Computed values

DFT-r2SCAN gives SnMnCu₂SeS₃ in Cm a B_0 of 69 GPa.